{"compound": "orthorhombic cobalt(II) oxide (CoO)", "space_group": "Ama2, orthorhombic", "method": "r2SCAN+U", "volume of the unit cell (Z = 4) [Å³]": 77.36}
{"compound": "HfMoCSi", "space_group": "R3m", "method": "PBEsol", "volume of the unit cell (hexagonal axes, 12 atoms) [Å³]": 167.5}
{"compound": "hexagonal gallium nitride Ga2N", "space_group": "P6_3mc, hexagonal", "method": "r2SCAN+SOC", "volume of the unit cell [Å³]": 74.52, "number of formula units Z": 2, "volume per atom [Å³]": 12.42}
{"compound": "ilmenite cadmium metastannate", "space_group": "R-3, rhombohedral", "method": "PBE", "volume of the unit cell (hexagonal axes) [Å³]": 414.7, "number of atoms in the cell": 30, "volume per atom [Å³]": 13.82}